DFT results

According to r²SCAN+rVV10, a Mg(0001)/Dy(0001) junction has an ideal work of separation (W_sep) of 1.86 J/m², a shortest film–substrate distance of 3.17 Å and a Φ(Mg) − Φ(Dy) of 0.531 eV.
According to r²SCAN+rVV10, a TaSb2(20-1)/Co2Si(001) junction has an ideal work of separation (W_sep) of 2.50 J/m², a shortest film–substrate distance of 2.42 Å and a Φ(TaSb2) − Φ(Co2Si) of 0.11 eV.
At the r²SCAN+rVV10 level, a TiAl(110)/ScAs(100) junction shows an ideal work of separation (W_sep) of 2.25 J/m², a shortest film–substrate distance of 2.79 Å and a Φ(TiAl) − Φ(ScAs) of -0.124 eV.
At the r²SCAN+rVV10 level, an Al(110)/cubic GaN(110) junction (remark: this method failed a lab check: work of separation) shows an ideal work of separation (W_sep) of 2.18 J/m².
At the r²SCAN+rVV10 level, a cubic TaN(100)/TaSe3(10-1) junction shows an ideal work of separation (W_sep) of 0.927 J/m², a shortest film–substrate distance of 2.62 Å and a Φ(TaN) − Φ(TaSe3) of -2.19 eV.
According to r²SCAN+rVV10, F-43m InP(100) on P212121 BaGeO3(001) has an ideal work of separation (W_sep) of 0.76 J/m², a shortest film–substrate distance of 2.17 Å and a potential step due to the interface dipole of 1.56 eV.
According to r²SCAN+rVV10, a Bi(01-12)/BaZrN2(001) junction (remark: this method failed a lab check: work of separation) has an ideal work of separation (W_sep) of 0.63 J/m².
According to r²SCAN+rVV10, a SrO(100)/RbDyO2(10-14) junction has an ideal work of separation (W_sep) of 1.42 J/m², a shortest film–substrate distance of 2.38 Å and a potential step due to the interface dipole of -0.00206 eV.